r²SCAN gives Ca3Ag6Sn5 [Immm] a resistivity times mean free path along worst axis of 26.7 ×10⁻¹⁶ Ω m². r²SCAN predicts that La3CoRu [P21/m] has a resistivity times mean free path along worst axis of 51.8 ×10⁻¹⁶ Ω m².